- CaYAl3O7 (P21): r2SCAN K/G 2.21, longitudinal speed of sound 7.40 km/s, transverse sound velocity 3.93 km/s, average speed of sound 4.39 km/s, Debye temperature θD 565 K, glass limit of κ_lat 1.6 W/(m·K)
- tetragonal CoNi3 (I4/mmm, no. 139): GAM DOS within ~0.2 eV of EF 1.462 states/eV per atom, mean magnitude of the group velocity on the Fermi surface 2.310 10⁵ m/s, spin polarization near EF -80.06 %, highest spin moment of any atom 1.958 μ_B; vs measured: CoNi3 (Fm-3m): ordered moment = 1.9 μB (for Co, neutron diffraction)
- cubic K2VBr6(111) surface (Fm-3m, no. 225), 17.6 Å film: HSE06 surface ionization energy 6.8 eV
- hexagonal MoCrIr6 (P-6m2, no. 187): r2SCAN stiffness coefficient c11 626 GPa, stiffness coefficient c12 198 GPa, stiffness coefficient c13 184 GPa, stiffness coefficient c33 642 GPa, stiffness coefficient c44 146 GPa
- Ho6WO12 (R-3), at 300 K: r2SCAN phononic part of the thermal conductivity for heat flow along the crystallographic a axis 3.8 W/(m·K), lattice contribution to the b-axis thermal conductivity 3.8 W/(m·K), c-axis lattice thermal conductivity 5.0 W/(m·K)
- MgZrO3 (Imma): HSE06 density ρ 4.619 g cm⁻³, ⟨dNN⟩ 2.035 angstrom, lattice parameter along the a axis 5.693 angstrom, lattice constant b 7.862 angstrom, lattice parameter c 5.254 angstrom, ⟨d⟩ from the Mg site to its 5 NNs 2.138 angstrom
- tetragonal NpOs2Si2 (I4/mmm, no. 139): r2SCAN interband part of Im ε(ω) at a photon energy of 3 eV 13, interband part of Im ε(ω) at a photon energy of 5 eV 9.7
- Sc4GaSnN2 (P-6m2): r2SCAN width of the energy range where the principal components of Re ε differ in sign 0.00 eV, mean imaginary part of the interband dielectric function from 800 to 2500 nm 28
- CdIn2GeAs4 (I-42m): r2SCAN+rVV10 Cd 4d PDOS per atom integrated over occupied states 10, occupied Cd 4d band center relative to the valence band maximum -8.50 eV, In 5s PDOS per atom integrated over occupied states 1.1, occupied In 5s band center relative to the valence band maximum -6.11 eV, In 5p PDOS per atom integrated over occupied states 1.7, Ge 4s PDOS per atom integrated over occupied states 1.3
- trigonal KLiRuCl6 (P-31c, no. 163): r2SCAN+rVV10 electron DOS mass mde 11 m_0, effective density of states at the conduction band edge at 300 K 8.7e+20 cm⁻³, energy of the next same-spin conduction band above the lowest conduction band 0.00 eV, spin splitting between the conduction band edges 1.51 eV, hole effective mass 11 m_0, density-of-states mass md* for holes 9.7 m_0
- trigonal Ce6ZnSi2S14 (P3, no. 143): r2SCAN effective mass of conduction electrons within the a–b plane 18 m_0, electron effective mass me* along the c direction 11 m_0
- TlAgS (P4/nmm): LDA electron band mass 0.16 m_0
- tetragonal Sn2GeSi (I-42d, no. 122), neutral Ge_Sn center, 32-atom cell, from the pure elements: LDA (remark: doubtful: it includes the strain energy of another functional's geometry) formation energy E_f 0.1 eV
- trigonal PbSmInBr6 (P-31c, no. 163): r2SCAN+rVV10 effective mass of conduction electrons within the a–b plane 2.5 m_0, electron effective mass me* along the c direction 1.4 m_0
- Ge(PO4)(OH) (P21/c): r2SCAN Eg (r2SCAN, no SOC) 4.40 eV
- orthorhombic K2Pa2S5 (Cmce, no. 64): r2SCAN+rVV10 electron DOS mass mde 8.4 m_0, effective density of states at the conduction band edge at 300 K 6.1e+20 cm⁻³, energy of the next same-spin conduction band above the lowest conduction band 0.00 eV, spin splitting between the conduction band edges 0.06 eV, hole effective mass 4.7 m_0, density-of-states mass md* for holes 3.0 m_0
- tetragonal YFe2Ge2 (I4/mmm, no. 139): r2SCAN μ0M 0.74 T, spin polarization P at the Fermi energy -4 %
- monoclinic SnV3O9 (Cc, no. 9): r2SCAN+U and HSE06 maximum squared thickness-shear coupling factor 0.3 %, highest transverse thin-film piezoelectric coefficient e31,f 0.09 C m⁻², max. energy harvesting FoM 0.1 GPa
- GdNi4P2 (P42/mnm): r2SCAN product of resistivity and electron mean free path along the least favourable axis 19.3 ×10⁻¹⁶ Ω m²
- MgO, F_O-Na_Mg: HSE06 (remark: shallow levels aren't counted) q (only stable state) 0 e
- YMgAu2Ga2 (P-3m1): r2SCAN stiffness coefficient c11 185 GPa, stiffness coefficient c12 92.2 GPa, stiffness coefficient c13 61.2 GPa, stiffness coefficient c33 101 GPa, stiffness coefficient c44 31.6 GPa, stiffness coefficient c14 1.0 GPa
- Im-3m Ta(100) on P3221 SiO2(01-11): r2SCAN+rVV10 shortest nearest-neighbour distance across the interface 2.16 angstrom
- rhombohedral Cr2Ni2C (R-3m, no. 166), on the lattice of Cr2Rh2C: r2SCAN computed Eg 0.0 eV
- rhombohedral NaYIn2Br6 (R3, no. 146): SevenNet-0 (machine-learned potential) minimum optical phonon frequency ω_min at the Γ point (imaginary modes negative) 21.06 1/cm
- As2Te3(201)/CuInSe2(110): r2SCAN+rVV10 with HSE06 band edges valence band lineup (As2Te3 measured from CuInSe2) -0.0534 eV, conduction band lineup (As2Te3 measured from CuInSe2) -0.130 eV
- cubic CaMg (Pm-3m, no. 221): r2SCAN R at λ = 450 nm 59 %, R at λ = 550 nm 58 %, R at λ = 633 nm 59 %, R at λ = 650 nm 60 %
- Mg2P2Se6 (C2/m), (001) surface, ending in 3 Se over P: r2SCAN+rVV10 cleavage energy 16.0 meV Å⁻², azimuthally averaged tensile surface stress 0.0 N/m
- monoclinic FeTeO3F(001) surface (P21/c, no. 14), 12.3 Å film: r2SCAN (remark: not the ground state) surface energy per unit area 1.3 J/m²
- tetragonal Cu3BSe4 (I-42m, no. 121): r2SCAN E_form -0.2 eV/atom
- HfZrTi2As2 (I4mm): r2SCAN dNN(Ti–Ti) 2.66 angstrom, shortest Ti–As bond length 2.69 angstrom, shortest Hf–As bond length 2.76 angstrom, shortest Zr–As bond length 2.76 angstrom
- hexagonal Pt3Cd (P-6m2, no. 187): PET-OMat-S (machine-learned potential) minimum optical phonon frequency ω_min at the Γ point (imaginary modes negative) 42.71 1/cm
- rhombohedral NiRh2Sn4 (R-3m, no. 166): r2SCAN absorption cross section per particle volume (C_abs/V) for a small sphere immersed in water, 400 to 700 nm 14 μm²/μm³, absorption cross section per particle volume (C_abs/V) for a small sphere immersed in water, 700 to 1350 nm 6.5 μm²/μm³